DFT results

At the r2SCAN level, Au4Y3 (R-3, #148) shows a unit-cell volume (hexagonal axes) of 938.3 Å³, a number of atoms in the cell of 42 and a volume per atom of 22.34 Å³.
According to HSE06, PtPdFr2H4 (Amm2, #38) has a cell volume of 374.6 Å³ and a number of formula units Z of 2.
According to PBEsol, VTlK2Se4 (I-42m, #121) has a unit cell volume (Z = 2) of 467.4 Å³ and a volume per atom of 29.21 Å³.
According to PW91, LiCuSb (P63mc) has a volume of the unit cell of 109.5 Å³ and a number of atoms in the cell of 6.
According to r²SCAN+D3(BJ), C14H24Ge2 (C2/m) has a unit-cell volume of 779.9 Å³ and a number of atoms in the cell of 80.
According to PET-MAD-S 1.6 (machine-learned potential), AgBaBr6 (R-3m, #166) has a unit cell volume (hexagonal axes) of 759.3 Å³ and a number of atoms in the cell of 24.
According to PET-OMat-S (machine-learned potential), inverse perovskite barium lithium fluoride has a unit cell volume (5 atoms) of 66.30 Å³.
According to PBEsol, HfY2SiO7 (Cm, #8) has a volume of the conventional unit cell (Z = 2) of 317.0 Å³ and a volume per atom of 14.41 Å³.